compound & space group & method & remark & result \\
\hline
stannite Cu$_{2}$ZnSnS$_{4}$ & - & ωB97X & - & unit cell volume 325.7 Å³; number of atoms in the cell 16 \\
Sc2ZrRu3Si3 & Amm2 & LAK & - & cell volume (18 atoms) 287.9 Å³ \\
IrCu & C2/m & PET-OMAD-S (machine-learned potential) & - & unit cell volume (12 atoms) 155.0 Å³ \\
WMoSe4 & Pmmn & PBE+D3(BJ) & - & volume of the unit cell (12 atoms) 237.7 Å³ \\
TlSr$_{2}$La$_{2}$Ni$_{2}$O$_{9}$ & Fmm2 & r²SCAN & - & volume of the unit cell 864.0 Å³; number of atoms in the cell 64; volume per atom 13.50 Å³ \\
InRhO$_{3}$ perovskite & - & r²SCAN & - & unit cell volume 220.8 Å³; number of atoms in the cell 20 \\
Ag2CuSn & I-4m2 & r²SCAN & - & unit cell volume (8 atoms) 138.7 Å³; volume per atom 17.33 Å³ \\
ZnTi$_{5}$ & P$\bar{6}$m2 & r²SCAN-L & - & conventional cell volume 101.7 Å³; number of formula units Z 1; volume per atom 16.94 Å³ \\
HfSiCSn & R3m & PET-OMat-S (machine-learned potential) & - & cell volume V (hexagonal axes, 12 atoms) 226.3 Å³; volume per atom 18.86 Å³ \\
Zr$_{5}$TiTa$_{2}$N$_{2}$ & I4/mmm & SevenNet-l3i5 (machine-learned potential) & - & unit cell volume 363.5 Å³; number of formula units Z 2 \\
KFeO$_{2}$ & Pnma & r²SCAN+U & - & unit cell volume 262.6 Å³; number of atoms in the cell 16; volume per atom 16.41 Å³ \\
Ag$_{9}$GaS$_{6}$ & P1 & r²SCAN & - & unit-cell volume (Z = 1) 315.4 Å³; volume per atom 19.71 Å³ \\
Ti$_{7}$Ni$_{6}$ & R$\bar{3}$m & SevenNet-l3i5 (machine-learned potential) & - & unit cell volume (hexagonal axes, Z = 3) 530.7 Å³ \\
LaPd$_{2}$In & P6$_{3}$/mmc & r²SCAN & - & cell volume V (8 atoms) 177.1 Å³; volume per atom 22.13 Å³ \\
wurtzite AlP & P6$_{3}$mc & r²SCAN & - & unit cell volume 82.25 Å³; number of formula units Z 2; volume per atom 20.56 Å³ \\
BeH$_{2}$B$_{2}$O$_{5}$ & P1 & r²SCAN0 & - & cell volume V (10 atoms) 65.30 Å³ \\
Co$_{2}$Pd$_{3}$Ni$_{4}$ & C2/m & EAM (force field) & - & volume of the conventional unit cell (Z = 2) 224.6 Å³ \\
Fe$_{3}$Co$_{2}$Mn & P$\bar{3}$m1 & MACE-MPA-0 (machine-learned potential) & - & cell volume V 69.00 Å³; number of atoms in the cell 6; volume per atom 11.50 Å³ \\
Mn2CoGe & F-43m & MACE-MPA-0 (machine-learned potential) & - & unit cell volume (Z = 4) 190.2 Å³; volume per atom 11.89 Å³ \\
CuAgPb$_{2}$N$_{2}$O$_{2}$ & Pm & HSE06 & doubtful: it relaxed to a cell whose proportions differ from the given one's by over 8% & unit cell volume (Z = 1) 150.7 Å³; volume per atom 18.84 Å³ \\
YCu$_{5}$Si$_{3}$ & Pnma & r²SCAN & - & unit cell volume 502.6 Å³; number of formula units Z 4 \\
C$_{16}$H$_{13}$BrO & P$\bar{1}$ & r²SCAN+rVV10 & - & unit cell volume 616.3 Å³; number of formula units Z 2 \\
alpha-GeSe & Pnma & LDA & - & conventional cell volume 170.1 Å³; number of formula units Z 4; volume per atom 21.26 Å³ \\
MoZrCrRu & P4mm & OFR2 & - & volume of the unit cell 60.96 Å³; number of formula units Z 1 \\